AMSET without the carriers' screening of phonons (r2SCAN's bands fitted to HSE06's, with spin-orbit coupling) predicts that InBiTe [Pnma, no. 62] has a relative contribution of polar optical phonons to electron scattering in the pure crystal at 300 K of 91 %, a thermoelectric power factor (PF) anisotropy ratio, best/worst axis, with electron doping optimised for the best axis (AMSET, T = 300 K) of 8.2, a maximum n-type power factor along the best axis at 300 K (AMSET) of 26.6 μW/(cm K²), an electrical conductivity at an electron concentration of 10¹⁹ cm⁻³ and 300 K (AMSET) of 439 S/cm and an electron mobility at n = 10¹⁹ cm⁻³ and 300 K (AMSET) of 274 cm2/V·s.